Calculated properties

Task: estimate the r²SCAN result for olivine iron silicon sulfide.
Answer: magnetic moment 0.00 μB/formula unit